Calculated properties

With DFT-r2SCAN, we obtain for Tl₄BaS₇ (thallium barium sulfide) [Pmn2₁, No. 31] a unit cell volume (24 atoms) of 672.2 Å³.

With CAM-B3LYP, we obtain for SrAl₂P₂ (strontium aluminum phosphide) [R3̄m, No. 166] a unit cell volume (hexagonal axes) of 343.2 Å³ and a number of atoms in the cell of 15.

With DFT-r2SCAN, we obtain for Ca₂Pt₃O₈ (calcium platinum oxide) [R3̄m, No. 166] a unit cell volume (hexagonal axes) of 515.6 Å³ and a number of atoms in the cell of 39.

With SevenNet-0 (machine-learned potential), we obtain for PbSnZnS₃ (lead tin zinc sulfide) [I4mm, No. 107] a unit-cell volume of 284.1 Å³ and a number of atoms in the cell of 12.

With optB88-vdW, we obtain for CrTa4VB6 [P2/m] a unit cell volume of 135.7 Å³ and a number of atoms in the cell of 12.

With DFT-PBEsol, we obtain for intermetallic FeCo₂Ni [P4/mmm, No. 123] a cell volume V of 42.32 Å³ and a number of formula units Z of 1.

Calculations on CsNaSe (cesium sodium selenide) [P4/nmm, No. 129] with r2SCAN+rVV10 yield a cell volume V (6 atoms) of 196.9 Å³.

With r2SCANh, we obtain for ZrTi12Sn3O32 [C2] a conventional cell volume (Z = 2) of 1015 Å³.

Calculations on TiNbCl₆ (titanium niobium chloride) [Fm3̄m, No. 225] with RPBE yield a unit-cell volume of 918.9 Å³ and a number of atoms in the cell of 32.

With PET-MAD-S 1.6+D3(BJ) (machine-learned potential), we obtain for C16H6Cl2N4 [P21/c] a unit cell volume (56 atoms) of 632.0 Å³.

Calculations on Cd₄MgSe₅ (cadmium magnesium selenide) [I4̄m2, No. 119] with rSCAN yield a cell volume V of 566.0 Å³ and a number of formula units Z of 2.

With DFT-r2SCAN, we obtain for LaPtGeSi2 [Imm2] a volume of the unit cell (10 atoms) of 189.9 Å³.

With DFT-r2SCAN, we obtain for Pd₅SbSe [P4/mmm, No. 123] a unit cell volume of 118.2 Å³ and a number of atoms in the cell of 7.

With rVV10, we obtain for Sc5Pb3 [P63/mcm] a conventional cell volume (Z = 2) of 396.3 Å³.

Calculations on RbAlBP₂O₉H [P2₁/c, No. 14] with DFT-r2SCAN yield a unit cell volume (60 atoms) of 714.0 Å³ and a volume per atom of 11.90 Å³.

With r2SCAN+rVV10, we obtain for alpha-GeS a unit cell volume (Z = 4) of 169.3 Å³.

Calculations on ZnNaAsO₄ [I4̄, No. 82] with SevenNet-0 (machine-learned potential) yield a unit cell volume (Z = 2) of 212.8 Å³ and a volume per atom of 15.20 Å³.

With PET-OMat-S (machine-learned potential), we obtain for ScPd₅Ge₂ (scandium palladium germanide) [Immm, No. 71] a volume of the conventional unit cell (16 atoms) of 269.6 Å³ and a volume per atom of 16.85 Å³.

Calculations on Ga₃Al₂As₅ (gallium aluminum arsenide) [R3m, No. 160] with SevenNet-0 (machine-learned potential) yield a unit cell volume (hexagonal axes) of 710.0 Å³ and a number of formula units Z of 3.

With DFT-r2SCAN, we obtain for Y4Co4InGa [P4/m] (remark: doubtful: it relaxed to a cell whose proportions differ from the given one's by over 8%) a cell volume of 199.3 Å³ and a number of formula units Z of 1.

Calculations on intermetallic FeGa₁₂ [Im3̄, No. 204] with DFT-PBEsol yield a volume of the conventional unit cell of 413.0 Å³ and a number of formula units Z of 2.

Calculations on intermetallic Co₃NiAl₄ [Im3̄m, No. 229] with MEAM (force field) yield a volume of the unit cell of 187.7 Å³, a number of formula units Z of 2 and a volume per atom of 11.73 Å³.

Calculations on RbClO₃ [I4̄3m, No. 217] with DFT-PBE yield a cell volume V (40 atoms) of 820.4 Å³.

Calculations on IrPtSi₂ (iridium platinum silicide) [P2₁/m, No. 11] with PET-MAD-S 1.6 (machine-learned potential) yield a cell volume of 117.9 Å³ and a number of formula units Z of 2.

With DFT-PBEsol, we obtain for Hf₂Ti₃ZrN₆ (hafnium titanium zirconium nitride) [P3̄m1, No. 164] a conventional cell volume (12 atoms) of 125.4 Å³.

Calculations on Pd7SnP2 [Fmmm] with DFT-PBEsol (remark: doubtful: it relaxed to a cell whose proportions differ from the given one's by over 8%) yield a unit cell volume of 607.9 Å³ and a number of formula units Z of 4.

Calculations on InGaBi2 [Ama2] with MACE-MPA-0 (machine-learned potential) yield a unit cell volume of 1143 Å³, a number of formula units Z of 8 and a volume per atom of 35.71 Å³.

Calculations on intermetallic ZrOsSn [P6̄2m, No. 189] with SevenNet-l3i5 (machine-learned potential) yield a volume of the conventional unit cell (9 atoms) of 176.0 Å³.

Calculations on intermetallic BaPtZnIn [R3m, No. 160] with r2SCAN+SOC yield a unit-cell volume (hexagonal axes) of 319.1 Å³ and a number of atoms in the cell of 12.

Calculations on orthorhombic CaGeO₃ perovskite with PBEsol, at 300 K with vibrations, on the crystal relaxed again in that yield a unit cell volume (Z = 4) of 210.8 Å³.

Calculations on Nb₂Se₈I [I422, No. 97] with PET-OMat-S (machine-learned potential) yield a unit cell volume of 1261 Å³, a number of atoms in the cell of 44 and a volume per atom of 28.66 Å³.

With optB88-vdW, we obtain for CrPS₄ [C2/m, No. 12] a volume of the conventional unit cell of 492.6 Å³, a number of formula units Z of 4 and a volume per atom of 20.52 Å³.